Simulation summary

## Zn$_{4}$PtRhLa$_{2}$ [Amm2, #38]
r2SCAN meta-GGA results
E above hull: 27 meV/atom
cohesive energy per atom: 3.79 eV atom⁻¹
Fermi-level density of states: 0.45 per eV per atom
bare Sommerfeld coefficient: 8.56 mJ/(mol K²)
density: 8.72 g/cm³
formation energy E$_{f}$ calculated with spin–orbit coupling (SOC): -0.674 eV atom⁻¹

## GaPt$_{2}$Sc [I4/mmm, #139]
r2SCAN meta-GGA results
E above hull: 69 meV/atom
cohesive energy per atom: 5.60 eV atom⁻¹
Fermi-level density of states: 0.18 per eV per atom
bare Sommerfeld coefficient: 1.68 mJ/(mol K²)
density: 13.26 g/cm³
formation energy E$_{f}$ calculated with spin–orbit coupling (SOC): -1.019 eV atom⁻¹

## VSnCa$_{2}$O$_{6}$ [P2$_{1}$/c, #14]
r²SCAN+U results
isochoric heat capacity C$_{V}$ at T = 50 K: 20 J/(mol K)
isochoric heat capacity C$_{V}$ at T = 100 K: 74 J/(mol K)
isochoric heat capacity C$_{V}$ at T = 200 K: 155 J/(mol K)
isochoric heat capacity C$_{V}$ at T = 298 K: 195 J/(mol K)
isochoric heat capacity C$_{V}$ at T = 600 K: 233 J/(mol K)
isochoric heat capacity C$_{V}$ at T = 1000 K: 243 J/(mol K)

## Pb-doped Ag$_{3}$Sn (Pb on 3/6 Sn sites)
r2SCAN meta-GGA results
volume change on formation from the elements: -4.30 %
formation energy: 0.0264 eV/atom
energy above competing phases: 0.033 eV/atom

## Al$_{8}$Pt$_{3}$Sc$_{3}$ [C2/m, #12]
r2SCAN meta-GGA results
E above hull: 71 meV/atom
cohesive energy per atom: 5.01 eV atom⁻¹
Fermi-level density of states: 0.34 per eV per atom
bare Sommerfeld coefficient: 11.1 mJ/(mol K²)
density: 6.58 g/cm³
formation energy E$_{f}$ calculated with spin–orbit coupling (SOC): -0.869 eV atom⁻¹

## Ga$_{2}$Mg$_{2}$Sr$_{2}$Ba [R$\bar{3}$m, #166]
r2SCAN meta-GGA results
E above hull: 68 meV/atom
cohesive energy per atom: 2.37 eV atom⁻¹
Fermi-level density of states: 0.48 per eV per atom
bare Sommerfeld coefficient: 7.91 mJ/(mol K²)
density: 3.56 g/cm³

## bulk Ag$_{3}$Sb
r2SCAN meta-GGA results
volume change on formation from the elements: -6.73 %
formation energy: 16.92 kJ/mol
energy above competing phases: 16.92 kJ/mol
Young's modulus of elasticity: 53.700 GPa
K: 83.6 GPa
modulus of rigidity (G): 19.3 GPa

## GaNi$_{2}$Ca [P6$_{3}$/mmc, #194]
PBEsol+DMFT results
Sommerfeld parameter γ: 7.644 mJ/(mol K²)

## In$_{3}$Ir$_{2}$Zr$_{2}$Hf [Amm2, #38]
r2SCAN meta-GGA results
E above hull: 0.0 meV/atom
cohesive energy per atom: 5.62 eV atom⁻¹
Fermi-level density of states: 0.32 per eV per atom
bare Sommerfeld coefficient: 6.00 mJ/(mol K²)
density: 11.3 g/cm³
formation energy E$_{f}$ calculated with spin–orbit coupling (SOC): -0.718 eV atom⁻¹

## In$_{2}$Hf$_{2}$C [R$\bar{3}$m, #166]
r2SCAN meta-GGA results
E above hull: 34 meV/atom
cohesive energy per atom: 5.65 eV atom⁻¹
Fermi-level density of states: 0.33 per eV per atom
bare Sommerfeld coefficient: 3.90 mJ/(mol K²)
density: 10.23 g/cm³
formation energy E$_{f}$ calculated with spin–orbit coupling (SOC): -0.626 eV atom⁻¹

## Sc8Ge3PTe4 [R-3m]
r2SCAN meta-GGA results
E above hull: 19 meV/atom
cohesive energy per atom: 4.81 eV atom⁻¹
Fermi-level density of states: 0.21 per eV per atom
bare Sommerfeld coefficient: 7.8 mJ/(mol K²)
density: 5.05 g/cm³
formation energy E$_{f}$ calculated with spin–orbit coupling (SOC): -1.284 eV atom⁻¹

## YAu2Al4Si [P4/nmm]
r2SCAN meta-GGA results
E above hull: 0.0 meV/atom
cohesive energy per atom: 4.36 eV atom⁻¹
Fermi-level density of states: 0.18 per eV per atom
bare Sommerfeld coefficient: 3.52 mJ/(mol K²)
density: 6.97 g/cm³
formation energy E$_{f}$ calculated with spin–orbit coupling (SOC): -0.641 eV atom⁻¹

## Al$_{2}$Pt$_{4}$Ni$_{3}$ [C2/m, #12]
r2SCAN meta-GGA results
E above hull: 64 meV/atom
cohesive energy per atom: 5.44 eV atom⁻¹
Fermi-level density of states: 0.68 per eV per atom
bare Sommerfeld coefficient: 14.40 mJ/(mol K²)
density: 14.01 g/cm³
formation energy E$_{f}$ calculated with spin–orbit coupling (SOC): -0.552 eV atom⁻¹

## SnNi$_{6}$Te$_{2}$ [I4mm, #107], (100)-oriented surface, 3.7 Å slab
PBEsol+DMFT results
Sommerfeld parameter γ: 40.392 mJ/(mol K²)

## ZnCa$_{3}$Ge$_{3}$ [Imm2, #44]
r²SCAN, harmonic results
r2SCAN first phonon gap ω$_{top}$/ω$_{bottom}$ (no gap = 1): 1.06
r2SCAN ZPE: 27.8 meV/atom
lattice vibrational entropy (r2SCAN, T = 298 K): 249.2 J/(mol K)

## Pt$_{3}$MnO$_{6}$ [Cmmm, #65]
r²SCAN+U results
isochoric heat capacity C$_{V}$ at T = 50 K: 28 J/(mol K)
isochoric heat capacity C$_{V}$ at T = 100 K: 74 J/(mol K)
isochoric heat capacity C$_{V}$ at T = 200 K: 141 J/(mol K)
isochoric heat capacity C$_{V}$ at T = 298 K: 183 J/(mol K)
isochoric heat capacity C$_{V}$ at T = 600 K: 228 J/(mol K)
isochoric heat capacity C$_{V}$ at T = 1000 K: 241 J/(mol K)

## Fe$_{3}$TaTi$_{2}$ [P4/mmm, #123]
r2SCAN meta-GGA results
E above hull: 31 meV/atom
cohesive energy per atom: 5.38 eV atom⁻¹
Fermi-level density of states: 0.49 per eV per atom
bare Sommerfeld coefficient: 6.96 mJ/(mol K²)
density: 9.09 g/cm³
formation energy E$_{f}$ calculated with spin–orbit coupling (SOC): -0.161 eV atom⁻¹

## amorphous Ge$_{42}$As$_{24}$Se$_{34}$ (at.%)
r²SCAN+rVV10 results
remark: a learned potential made the glass
vibrational entropy at 300 K: 4.62 k_B per atom
zero-point vibrational energy (ZPVE): 28.0 meV/atom

## TiOBr [Pmmn]
r²SCAN+U+rVV10 results
S$_{vib}$(50 K): 9.0 J/(mol K)
S$_{vib}$(100 K): 25.5 J/(mol K)
S$_{vib}$(200 K): 56.1 J/(mol K)
S$_{vib}$(298 K): 79.8 J/(mol K)
S$_{vib}$(600 K): 127.5 J/(mol K)
S$_{vib}$(1000 K): 164.7 J/(mol K)

## InTiBr$_{6}$ [R$\bar{3}$, #148]
PBEsol+DMFT results
Sommerfeld parameter γ: 14.472 mJ/(mol K²)

## orthorhombic TiGd$_{2}$O$_{5}$
r2SCAN meta-GGA results
volume V at T = 300 K: 14.05 Å³ per atom
theoretical density at a temperature of 300 K: 6.54 g/cm³
static bulk modulus: 141 GPa
B(0 K): 138 GPa
B(300 K): 136 GPa
heat capacity C$_{p}$ at 300 K: 158.4 J/(mol K)

## farringtonite-type Co3(PO4)2 [P21/c]
r²SCAN+U results
isochoric heat capacity C$_{V}$ at T = 50 K: 32 J/(mol K)
isochoric heat capacity C$_{V}$ at T = 100 K: 92 J/(mol K)
isochoric heat capacity C$_{V}$ at T = 200 K: 172 J/(mol K)
isochoric heat capacity C$_{V}$ at T = 298 K: 218 J/(mol K)
isochoric heat capacity C$_{V}$ at T = 600 K: 283 J/(mol K)
isochoric heat capacity C$_{V}$ at T = 1000 K: 308 J/(mol K)

## Pt$_{2}$Ca$_{3}$Si$_{4}$ [C2/m, #12]
r2SCAN meta-GGA results
E above hull: 10 meV/atom
cohesive energy per atom: 4.94 eV atom⁻¹
Fermi-level density of states: 0.26 per eV per atom
bare Sommerfeld coefficient: 5.58 mJ/(mol K²)
density: 5.46 g/cm³
formation energy E$_{f}$ calculated with spin–orbit coupling (SOC): -0.903 eV atom⁻¹

## NiCo$_{2}$ [I4/mmm, #139]
r2SCAN meta-GGA results
E above hull: 30 meV/atom
cohesive energy per atom: 4.69 eV atom⁻¹
Fermi-level density of states: 0.78 per eV per atom
bare Sommerfeld coefficient: 5.52 mJ/(mol K²)
density: 9.13 g/cm³